At the HSE06@PBE level, a sheet of MoSSe (space group Cm) (2 layers) shows a calculated minimum direct band gap of 2.032 eV.